Simulation summary

Ca2RuPt3Si4 (space group P-4m2), point defect Pt_Si⁰ (site 2 of 3), pure-element reservoirs, 30-atom supercell; PBEsol; formation enthalpy 1.0 eV
Y8SiTe3Se3 (space group R-3m), point defect V_Se⁰, selenium-rich environment; r2SCAN+rVV10; formation enthalpy 4.8 eV
BaPdSi (space group P213), point defect V_Si⁰, silicon-rich environment; r²SCAN; formation enthalpy 2.5 eV
ordered Hf1.5Ti0.5CN (space group P4/mmm), point defect N_C⁰ (next to 6 Hf), pure-element reservoirs, 32-atom supercell; r²SCAN; formation enthalpy -1.6 eV
Ni2Cu7 (space group P-31m), point defect V_Cu⁰ (next to 10 Cu and 2 Ni), 27-atom supercell, Ni-rich conditions; PBEsol; formation enthalpy 1.3 eV
Co7NiSi16 (space group Fm-3m), point defect V_Co⁰, 4a position, fractional coordinates 0, 0, 0, cobalt-rich environment; r²SCAN; formation enthalpy 2.0 eV
Ta2TiC3 (space group Pmmm), neutral Ta-on-Ti antisite, 48-atom cell, from the pure elements; vdW-DF3-opt1 (remark: doubtful: it includes the strain energy of another functional's geometry); formation enthalpy 0.8 eV
Rh3Bi2S2 (space group R-3m), point defect V_Bi⁰ (6-fold site), pure-element reservoirs, 28-atom supercell; r2SCAN+SOC; formation enthalpy 1.5 eV